First-principles data

When V2NbB4 (space group No. 71) (at the lattice parameters of Zr2NbB4) is calculated with MS-B86bl, the DOS near EF (about ±0.2 eV) is 0.516 states/eV per atom.
When Cu3Al (space group No. 139) is calculated with HSE, the DOS near EF (about ±0.2 eV) is 0.249 states/eV per atom and the mean magnitude of the group velocity on the Fermi surface is 11.98 10⁵ m/s.
When Cr2SiMoC4 (space group No. 156) is calculated with HSE, the DOS near EF (about ±0.2 eV) is 0.235 states/eV per atom, the degree of spin polarisation around EF is 11.99 % and the maximum site-projected spin moment is 2.433 μB.
We ran WC on WMoIrCu (space group Pmm2) (+2% uniaxial strain along [010]) and found that its DOS near EF (about ±0.2 eV) is 0.687 states/eV per atom and its mean magnitude of the group velocity on the Fermi surface is 4.030 10⁵ m/s.
We ran WC on strontium disilicide (SrSi2) (space group No. 186) (at the lattice parameters of BaSi2) and found that its DOS near EF (about ±0.2 eV) is 0.179 states/eV per atom.
When ordered Sn0.2Ge0.8 (space group No. 74) is calculated with SOGGA, the DOS near EF (about ±0.2 eV) is 0.063 states/eV per atom.
When GaAl3N3P (space group No. 8) (biaxially strained by +3% in the (010) plane) is calculated with r²SCAN, the DOS near EF (about ±0.2 eV) is 0.065 states/eV per atom, the E(ε) − E(0) is 20.67 meV/atom and the average in-plane stress (tensile positive) is 7.956 GPa.
We ran WC on ThPb (space group No. 166) (remark: doubtful) and found that its DOS near EF (about ±0.2 eV) is 0.876 states/eV per atom and its mean magnitude of the group velocity on the Fermi surface is 4.806 10⁵ m/s.